Calculated properties

r2SCAN gives orthorhombic magnesium rhodium phosphide MgRh₂P [Cmcm, No. 63] an interband ε_2 at 0.5 eV of 51, an interband ε_2 at 0.75 eV of 39, an interband ε_2 at 1 eV of 27, an interband ε_2 at 1.25 eV of 16, an interband ε_2 at 1.5 eV of 12 and an interband ε_2 at 2 eV of 11.
r²SCAN + spin-orbit coupling predicts that free carriers (electrons) in trigonal Sn₂Sb₂Te₄S [P3̄m1, No. 164] (remark: The undoped crystal's own electrons and holes change the coefficient by 10 μV/K or more up to 10¹⁸ per cm³ at 300 K, up to 10¹⁹ at 600 K and up to 10²⁰ at 900 K, and the second set's often at heavier doping and lower temperature too. Those values, of which some even have their sign reversed, hang on the gap, and on giving electrons and holes the same relaxation time. r2SCAN usually makes a gap too narrow. HSE06 gives these bands a gap of 0.11 eV) has a thermopower S with 1e+18 carriers/cm³ at room temperature of -174 μV K⁻¹, a thermopower S with 1e+19 carriers/cm³ at room temperature of -123 μV K⁻¹ and a thermopower S with 1e+20 carriers/cm³ at room temperature of -88 μV K⁻¹.
HSE06 gives Y-site Al (AlY) in cubic yttrium(III) oxide (remark: shallow levels aren't counted) a highest stable q of 2 e and a min. stable charge state of -1 e.
HSE06 + spin-orbit coupling gives valence-band holes in monoclinic mercury zinc selenide Hg₂ZnSe₃ [Cc, No. 9] a thermopower S with 1e+18 carriers/cm³ at 900 K of -83 μV K⁻¹, a thermopower S with 1e+19 carriers/cm³ at 900 K of 406 μV K⁻¹, a thermopower S with 1e+20 carriers/cm³ at 900 K of 262 μV K⁻¹ and a thermopower S with 1e+21 carriers/cm³ at 900 K of 112 μV K⁻¹.
r2SCAN predicts that tetragonal La-Pd-Al compound LaPd₂Al₉ [I4₁/amd, No. 141] has a DOS(E_F) of 0.37 per eV per atom.
r²SCAN+rVV10 predicts that Pn3̄m SiC₂N₄(100) grown on I4/mmm Ba₂SnO₄(001) has a minimum atom–atom distance between film and substrate of 1.31 angstrom.
LDA predicts that monoclinic sodium telluride Na₂Te₅ [C2/m, No. 12] (remark: doubtful: it includes the strain energy of another functional's geometry) has an E_form of -0.32 eV/atom.
r2SCAN predicts that orthorhombic Sc-Ni-Ag compound Sc₆Ni₅Ag [Cmmm, No. 65] has an unscreened plasma energy of the conduction electrons of 5.72 eV, a smallest principal Drude plasma energy ħω_p of 5.67 eV, a lowest-energy plasmon of 12.92 eV, a Q_LSP (−ε′/ε″) at 633 nm of 0.05, a solar absorptance α_s (opaque) of 41 % and a visible light transmittance of a 10 nm film of 47 %.